Simulation summary

When Te on the Bi site in rhombohedral bismuth(III) telluride in R-3m, No. 166 is calculated with HSE, the E(+1/-1) - E_VBM is 0.54 eV and the E_CBM - E(+1/-1) is 0.32 eV. We ran r2SCAN with HSE06 band edges on a S vacancy defect in NaLaGa4S8 in Fddd, No. 70 (site 32h at 0.0 0.0 0.58) (remark: further charges may be stable) and found that its E(+2/0) - E_VBM is 1.70 eV, its E_CBM - E(+2/0) is 1.52 eV, its E(0/-1) - E_VBM is 2.90 eV, its E_CBM - E(0/-1) is 0.32 eV, its E(-1/-2) - E_VBM is 2.99 eV and its E_CBM - E(-1/-2) is 0.23 eV. When interstitial O in B-Ta2O5 in C2/c is calculated with HSE, the E(+2/0) - E_VBM is 1.42 eV, the E_CBM - E(+2/0) is 3.28 eV, the E(0/-2) - E_VBM is 2.71 eV and the E_CBM - E(0/-2) is 2.00 eV. We ran r2SCAN with HSE06 band edges on Cl at the O position in kyanite (Al2SiO5) in P-1, No. 2 (site 2i at 0.32 0.12 0.32) (remark: further charges may be stable) and found that its E(+1/-1) - E_VBM is 6.97 eV and its E_CBM - E(+1/-1) is 0.73 eV. When Fe at the Ga position next to Be at the Ga position in β-gallia is calculated with PBE0, the E(+1/0) - E_VBM is 1.22 eV, the E(0/-1) - E_VBM is 1.69 eV and the E(-1/-2) - E_VBM is 4.53 eV. We ran DD-RSH-CAM on Sb at the S position in zinc blende ZnS and found that its E(0/-1) - E_VBM is 1.86 eV and its E_CBM - E(0/-1) is 2.23 eV. We ran r2SCAN with HSE06 band edges on Si at the vanadium position in Sr2V2O7 (strontium pyrovanadate) in C2/m, No. 12 (remark: further charges may be stable) and found that its E(0/-1) - E_VBM is 1.74 eV and its E_CBM - E(0/-1) is 3.15 eV. We ran HSE on C on O's site in wollastonite (CaSiO3) in P-1 (site 2i at 0.27 0.32 0.28) and found that its E(-1/-2) - E_VBM is 5.18 eV and its E_CBM - E(-1/-2) is 1.48 eV. We ran DD-RSH-CAM on Zr on Sc's site in delafossite CuScO2 in R-3m and found that its E(+1/-1) - E_VBM is 3.54 eV and its E_CBM - E(+1/-1) is 1.07 eV. When interstitial F in ZnSnF6 in R-3 is calculated with HSE, the E(+1/0) - E_VBM is 0.96 eV, the E_CBM - E(+1/0) is 5.40 eV, the E(0/-1) - E_VBM is 2.28 eV and the E_CBM - E(0/-1) is 4.08 eV. We ran DD-RSH-CAM on Cu vacancy in BaYCuSe3 in Cmcm (remark: further charges may be stable) and found that its E(+1/-1) - E_VBM is 0.20 eV and its E_CBM - E(+1/-1) is 1.96 eV. We ran HSE on Si on the N site in orthorhombic beryllium silicon nitride in Pna21, No. 33 (site 4a at 0.08 0.62 0.37) (remark: further charges may be stable) and found that its E(0/-1) - E_VBM is 3.74 eV and its E_CBM - E(0/-1) is 2.76 eV. We ran r2SCAN with HSE06 band edges on N on O's site in ZnGa3ON3 in P1 (site 1a at 0.16 0.83 0.45) (remark: further charges may be stable) and found that its E(0/-1) - E_VBM is 0.34 eV and its E_CBM - E(0/-1) is 2.27 eV. We ran HSE on O on the Sb site in LaZnSbO in P4/nmm, No. 129 (remark: further charges may be stable) and found that its E(+1/-1) - E_VBM is 0.16 eV and its E_CBM - E(+1/-1) is 0.42 eV. We ran HSE on a H interstitial in Sr2Sc2(B2O5)(BO3)2 in P-1, No. 2 and found that its E(+1/-1) - E_VBM is 3.81 eV and its E_CBM - E(+1/-1) is 2.66 eV. We ran HSE on La on the W site in triclinic La2W2O9 (site 2i at 0.34 0.35 0.8) and found that its E(+3/+2) - E_VBM is 0.73 eV, its E_CBM - E(+3/+2) is 3.76 eV, its E(+2/+1) - E_VBM is 1.14 eV and its E_CBM - E(+2/+1) is 3.34 eV.